Crystal  Space group  Case  Functional  Remark  Highest phonon wavenumber at q = 0 (without LO–TO splitting) [cm⁻¹]
cubic CaSiO3 perovskite  Pm-3m  -  DFT (LDA)  without LO-TO splitting  763
φ-AgIn₂  I4/mcm  P = 2 GPa  BEEF-vdW  without LO-TO splitting  158
Ge6SSeTe4  P-3m1  -  MACE-MPA-0 (machine-learned potential)  without LO-TO splitting  193
Sm3(BO3)S3  P-1  -  DFT-r2SCAN  without LO-TO splitting  1299